Simulation summary

Na2Zn3Se4O12 in #15 | MS2 | unit-cell volume (84 atoms): 1200 Å³
Ga2IrLi in #225 | DFT-r2SCAN | unit-cell volume: 219.3 Å³ | number of atoms in the cell: 16
Mg2Cd2S3Se in #160 | DFT (LDA) | unit-cell volume (hexagonal axes): 572.4 Å³ | number of formula units Z: 3 | volume per atom: 23.85 Å³
HfCeO4 in #115 | DFT-r2SCAN | unit-cell volume: 72.90 Å³ | number of atoms in the cell: 6